First-principles data

Formula; Symmetry; System; Method; Thermopower S with 1e+18 carriers/cm³ at 600 K [μV K⁻¹]; Thermopower S with 1e+19 carriers/cm³ at 600 K [μV K⁻¹]; Thermopower S with 1e+20 carriers/cm³ at 600 K [μV K⁻¹]; Thermopower S with 1e+21 carriers/cm³ at 600 K [μV K⁻¹]
barium titanium selenide (BaTiSe₃); P6₃/mmc; holes; HSE06 + SOC; -33; -25; 47; 104
ordered PbZr₀.₇₅Ti₀.₂₅O₃; P1; holes; r²SCAN + SOC; 664; 466; 272; 90